Simulation summary

## Ni3Pd3C2 (C2)
r2SCAN meta-GGA results
conventional cell volume (Z = 2): 182.4 Å³

## Ca5O(O2)4 (R-3m)
HSE06 hybrid DFT results
conventional cell volume (hexagonal axes): 580.4 Å³
number of formula units Z: 3
volume per atom: 13.82 Å³

## MoPt2-type VNi2
r2SCAN meta-GGA results
conventional cell volume: 66.60 Å³
number of formula units Z: 2

## MgZrTiO5 (Cmc2_1)
rigid-ion Morse (force field) results
conventional cell volume (Z = 4): 407.0 Å³

## In5P2As3 (I-4m2)
r2SCAN meta-GGA results
conventional cell volume: 547.3 Å³
number of atoms in the cell: 20

## Ti5Rh4Pd (Pmmm)
r2SCAN meta-GGA results
conventional cell volume: 298.4 Å³
number of atoms in the cell: 20

## Ca2ScTaO6 (R3)
r2SCAN meta-GGA results
conventional cell volume (hexagonal axes): 373.2 Å³
number of atoms in the cell: 30

## Rb2PbAs2 (Ibam)
optB88-vdW results
conventional cell volume: 778.1 Å³
number of atoms in the cell: 20

## IrBiSb (P2_1/c)
r2SCAN+D3(BJ)-ATM results
conventional cell volume: 281.9 Å³
number of formula units Z: 4

## Mn3MoN4 (I-42m)
r2SCAN meta-GGA results
conventional cell volume (Z = 2): 196.5 Å³

## RbMn7Ge2 (Cmcm)
r2SCAN meta-GGA results
conventional cell volume: 822.0 Å³
number of formula units Z: 4

## SnNBr (R-3m)
SCAN+rVV10 results
conventional cell volume (hexagonal axes, 18 atoms): 340.6 Å³

## ZnPb4Se4Te (I4mm)
r2SCAN meta-GGA results
conventional cell volume: 585.7 Å³
number of atoms in the cell: 20

## kotulskite (PdTe) (P63/mmc)
DFT (PBEsol) results
conventional cell volume (Z = 2): 84.07 Å³

## NiPdAu2Sb8 (I4/mmm)
MACE-MPA-0 (machine-learned potential) results
conventional cell volume: 606.3 Å³
number of formula units Z: 2

## HfO (P-62m)
MACE-MPA-0 (machine-learned potential) results
conventional cell volume (Z = 3): 75.65 Å³
volume per atom: 12.61 Å³

## Ba3Au2Hg2Sb4 (P-3m1)
DFT (PBEsol) results
conventional cell volume: 336.1 Å³
number of formula units Z: 1

## Ba4P2S (Cc)
r2SCAN+rVV10 results
conventional cell volume: 906.1 Å³
number of formula units Z: 4

## TiRhSn (P-62m)
r2SCAN meta-GGA results
conventional cell volume (Z = 3): 153.1 Å³
volume per atom: 17.01 Å³

## LaYbO3 perovskite
MACE-MPA-0 (machine-learned potential) results
conventional cell volume: 301.7 Å³
number of formula units Z: 4

## PaPtIn (F-43m)
r2SCAN meta-GGA results
conventional cell volume (12 atoms): 293.4 Å³
volume per atom: 24.45 Å³

## SnNI (P4/nmm)
rVV10 results
conventional cell volume (6 atoms): 142.5 Å³

## ZrV2O5 (Cmc2_1)
r2SCAN+U results
conventional cell volume: 398.4 Å³
number of atoms in the cell: 32
volume per atom: 12.45 Å³

## CGe2Si5 (I-42m)
r2SCAN meta-GGA results
conventional cell volume: 282.4 Å³
number of atoms in the cell: 16